DFT results

r²SCAN+SOC predicts that the zirconium niobium carbide Zr₃NbC₄ (space group #65) has a unit-cell volume of 200.8 Å³ and a number of atoms in the cell of 16.

PBEsol gives the lead scandium tantalum oxide Pb₂ScTaO₆ (space group #123) a unit cell volume (10 atoms) of 133.2 Å³.

r²SCAN+rVV10 gives the platinum rhodium selenide PtRh₃Se₈ (space group #12) a cell volume V of 471.1 Å³ and a number of atoms in the cell of 24.

GFN1-xTB (tight binding) gives β-Si3N4 (space group P63/m) a cell volume V of 158.6 Å³ and a number of formula units Z of 2.

r²SCAN+rVV10 gives In₂Li₂GeSe₆ (space group #9) a cell volume of 1134 Å³ and a number of atoms in the cell of 44.

r2SCAN predicts that the zirconium titanium niobium nitride ZrTiNb₂N₂ (space group #6) has a unit cell volume of 82.41 Å³, a number of formula units Z of 1 and a volume per atom of 13.74 Å³.

PBEsol gives the Fe-Co-Ni compound Fe₄Co₃Ni (space group #65) a unit cell volume (Z = 2) of 175.5 Å³ and a volume per atom of 10.97 Å³.

HSEsol gives B2 InPd a unit cell volume (Z = 1) of 33.85 Å³.

PBEsol gives In3BAl2Sb6 (space group Pmm2) a unit cell volume (Z = 1) of 354.5 Å³.

r2SCAN predicts that the La-Zn-Al compound La₂Zn₃Al₆ (space group #189) has a cell volume of 222.0 Å³ and a number of formula units Z of 1.

LDA predicts that the potassium rubidium tungsten chloride KRbWCl₆ (space group #216) has a unit-cell volume of 848.2 Å³ and a number of formula units Z of 4.

r2SCAN predicts that K2NaScO3 (space group Cmme) has a unit cell volume of 498.4 Å³ and a number of atoms in the cell of 28.

r²SCAN+rVV10 predicts that the thallium molybdenum oxide Tl₂MoO₄ (space group #2) has a cell volume (Z = 2) of 255.4 Å³.

r2SCAN gives NaNbO3 (space group P4mm) a cell volume of 62.24 Å³, a number of formula units Z of 1 and a volume per atom of 12.45 Å³.

r²SCAN+rVV10 gives the sodium lithium zinc phosphide NaLi₂Zn₃P₃ (space group #160) a unit cell volume (hexagonal axes, 27 atoms) of 421.2 Å³ and a volume per atom of 15.60 Å³.

r²SCANh gives KBr2Cl (space group R-3m) a unit cell volume (hexagonal axes, Z = 3) of 546.3 Å³ and a volume per atom of 45.52 Å³.

r²SCAN+rVV10 predicts that Si₂Sb₃ (space group #64) has a volume of the unit cell (Z = 24) of 3353 Å³.

r2SCAN gives Al₄PAs₃ (space group #160) a unit cell volume (hexagonal axes) of 533.9 Å³, a number of formula units Z of 3 and a volume per atom of 22.25 Å³.

r2SCAN gives Ca2BiSbO6 (space group R3) a unit-cell volume (hexagonal axes, Z = 3) of 426.3 Å³.

PBEsol predicts that GaAlS3 (space group C2/m) has a unit cell volume (Z = 4) of 377.4 Å³.

CHGNet 0.3.0 (machine-learned potential) predicts that half-Heusler LaPtBi (space group F-43m) has a cell volume V (Z = 4) of 338.3 Å³ and a volume per atom of 28.19 Å³.

HSEsol gives the barium strontium copper oxide BaSrCu₄O₄ (space group #119) a unit cell volume of 303.2 Å³ and a number of formula units Z of 2.

HSE06 predicts that the cesium rubidium tin oxide CsRbSn₂O₃ (space group #166) has a volume of the conventional unit cell (hexagonal axes) of 534.0 Å³, a number of atoms in the cell of 21 and a volume per atom of 25.43 Å³.

optB86b-vdW predicts that 1T-MoS2 (space group P-3m1) has a volume of the unit cell of 52.92 Å³ and a number of formula units Z of 1.

HSE06 predicts that AgBaPO₄ (space group #112) has a unit cell volume (14 atoms) of 278.0 Å³ and a volume per atom of 19.86 Å³.

PBE predicts that ScAlO3 (space group C2/m) has a unit-cell volume (Z = 4) of 230.5 Å³.

r2SCAN gives the yttrium silver telluride Y₂Ag₂Te (space group #187) a volume of the conventional unit cell (Z = 1) of 132.8 Å³ and a volume per atom of 26.56 Å³.

r2SCAN gives the palladium tin sulfide PdSnS (space group #198) a cell volume V (Z = 4) of 235.1 Å³.

r²SCAN+rVV10 predicts that Ni₃Sb₂As₂ (space group #14) has a unit cell volume of 236.2 Å³, a number of atoms in the cell of 14 and a volume per atom of 16.87 Å³.

PBEsol predicts that MnCo2Pt5Ni2 (space group P2/m) has a unit-cell volume (Z = 1) of 131.3 Å³.

PBEsol gives the La-Cu-Zn compound La₂Cu₂Zn (space group #71) a cell volume (10 atoms) of 209.1 Å³.

r²SCAN+rVV10 gives CsRb2Ca2Br7 (space group I4/mmm) a volume of the conventional unit cell of 893.0 Å³ and a number of formula units Z of 2.